DFT results

CdCu2SiTe2S2 (Fmm2), interstitial H atom (H_i), at the defect's most favorable μ limit
functional: r²SCAN with HSE06 band edges
defect formation energy at mid-gap: 1.71 eV

Na2UF8 (I4/mmm), Na vacancy, in the growth that favours it most
functional: r²SCAN with HSE06 band edges
defect formation energy at mid-gap: 1.58 eV

TbPtSb (F-43m), Te on Sb's site, in the growth that favours it most
functional: r²SCAN with HSE06 band edges
remark: further charges may be stable
defect formation energy at mid-gap: 0.67 eV

1T-TiS2, interstitial H atom (H_i), at the defect's most favorable μ limit
functional: r²SCAN+rVV10 with HSE06 band edges
defect formation energy at mid-gap: 0.73 eV

CoAsS (Pmn21), F on S's site, in the growth that favours it most
functional: r²SCAN with HSE06 band edges
remark: further charges may be stable
defect formation energy at mid-gap: 2.04 eV

NdBi2O4Br (P4/mmm), Nd vacancy, in the growth that favours it most
functional: r²SCAN with HSE06 band edges
remark: further charges may be stable
defect formation energy at mid-gap: 5.25 eV

HfBi2CaO6 (R3), substitutional Li on the Ca site (Li_Ca), at the defect's most favorable μ limit
functional: r²SCAN with HSE06 band edges
remark: further charges may be stable
defect formation energy at mid-gap: -0.23 eV

sillenite-type Bi12SiO20, interstitial H atom (H_i), at the defect's most favorable μ limit
functional: r²SCAN with HSE06 band edges
defect formation energy at mid-gap: 0.33 eV

AgC6F5 (Cmcm), F-site vacancy (V_F), 8g site at (0.24, 0.16, 0.25), under growth conditions most favorable to the defect
functional: r²SCAN+rVV10 with HSE06 band edges
remark: further charges may be stable
defect formation energy at mid-gap: 1.89 eV

distorted perovskite HfCaS3, substitutional F on the S site (F_S), 4c site at fractional coordinates (0.47, 0.25, 0.62), growth optimized for forming this defect
functional: r²SCAN with HSE06 band edges
defect formation energy at mid-gap: 0.21 eV

ZnCdTe2 (P-4m2), substitutional Li on the Cd site (Li_Cd), at the defect's most favorable μ limit
functional: r²SCAN+rVV10 with HSE06 band edges
defect formation energy at mid-gap: -0.02 eV

AlIn3N4 (Cm), substitutional Fe on the In site (Fe_In), 2a site (0, 0, 0), in equilibrium with the host's decomposition products
functional: r²SCAN with HSE06 band edges
defect formation energy at mid-gap: 0.39 eV

Sc4SeS5 (C2/m), S-site vacancy (V_S), Wyckoff 4i, x = 0.34, y = 0, z = 0.67, growth conditions giving the defect its lowest formation energy
functional: r²SCAN with HSE06 band edges
remark: further charges may be stable
defect formation energy at mid-gap: -0.91 eV

Ga7AlO12 (P-1), interstitial H, in the growth that favours it most
functional: r²SCAN with HSE06 band edges
defect formation energy at mid-gap: 0.11 eV

Ga2ZnSiAs4 (I-42m), substitutional C on the As site (C_As), at the defect's most favorable μ limit
functional: r²SCAN with HSE06 band edges
defect formation energy at mid-gap: 1.93 eV

RhGeTe (Pbca), substitutional As on the Te site (As_Te), at the defect's most favorable μ limit
functional: r²SCAN with HSE06 band edges
defect formation energy at mid-gap: 0.66 eV

HfP2S6 (Fdd2), substitutional F on the S site (F_S), Wyckoff site 16b, x = 0.01, y = 0.27, z = 0.33, growth conditions minimizing the defect formation energy
functional: r²SCAN+rVV10 with HSE06 band edges
defect formation energy at mid-gap: 1.26 eV

As2Te2Se (R-3m), Se-site vacancy (V_Se), at the defect's most favorable μ limit
functional: r²SCAN+rVV10 with HSE06 band edges
remark: further charges may be stable
defect formation energy at mid-gap: 0.96 eV

Mg2In2Se5 (P-3m1), Li on Mg's site, in the growth that favours it most
functional: r²SCAN+rVV10 with HSE06 band edges
defect formation energy at mid-gap: 0.80 eV

HgCu2SiTe3Se (Cm), Cu-site vacancy (V_Cu), at the defect's most favorable μ limit
functional: r²SCAN+rVV10 with HSE06 band edges
defect formation energy at mid-gap: 0.08 eV

Be2GeSiP4 (I-4), interstitial H atom (H_i), at the defect's most favorable μ limit
functional: r²SCAN with HSE06 band edges
defect formation energy at mid-gap: 1.82 eV

Ca5SrS6 (C2/m), substitutional La on the Sr site (La_Sr), at the defect's most favorable μ limit
functional: r²SCAN with HSE06 band edges
remark: further charges may be stable
defect formation energy at mid-gap: -1.01 eV

GaSe (C2/m), substitutional Br on the Se site (Br_Se), Wyckoff 4i, x = 0.04, y = 0, z = 0.33, growth conditions giving the defect its lowest formation energy
functional: r²SCAN+rVV10 with HSE06 band edges
defect formation energy at mid-gap: 0.72 eV

K2ZrSi3O9 (P63/m), F on O's site, site 12i at 0.02 0.76 0.62, in the growth that favours it most
functional: r²SCAN with HSE06 band edges
defect formation energy at mid-gap: 0.02 eV

Ga4CdP4S (R3m), substitutional N on the S site (N_S), at the defect's most favorable μ limit
functional: r²SCAN with HSE06 band edges
defect formation energy at mid-gap: 1.19 eV

defect chalcopyrite ZnGa2Te4 (I-4), N on Te's site, in the growth that favours it most
functional: r²SCAN+rVV10 with HSE06 band edges
remark: further charges may be stable
defect formation energy at mid-gap: 2.12 eV

Ag2BeGeS4 (I-4), Sb on Ge's site, in the growth that favours it most
functional: r²SCAN with HSE06 band edges
defect formation energy at mid-gap: 1.16 eV

Ba3Ti2O7 (Fmm2), F on O's site, site 8c at 0 0.19 0.51, in the growth that favours it most
functional: r²SCAN with HSE06 band edges
remark: further charges may be stable
defect formation energy at mid-gap: -1.61 eV

ZrP2O7 (Pnnm), Al on Zr's site, in the growth that favours it most
functional: r²SCAN with HSE06 band edges
remark: further charges may be stable; The perfect crystal gains by a distortion that a defect or a carrier set off in another calculation, so it is probably unstable at 0 K, and these numbers are for the undistorted form
defect formation energy at mid-gap: 0.81 eV

γ-TeO2, Te self-interstitial (Te_i), at the defect's most favorable μ limit
functional: r²SCAN with HSE06 band edges
defect formation energy at mid-gap: 2.63 eV

Ga4CaBaO8 (Imm2), interstitial H atom (H_i), at the defect's most favorable μ limit
functional: r²SCAN with HSE06 band edges
remark: further charges may be stable
defect formation energy at mid-gap: 0.01 eV

YMgAlSe4 (Imma), Mg on Al's site, in the growth that favours it most
functional: r²SCAN+rVV10 with HSE06 band edges
defect formation energy at mid-gap: 0.38 eV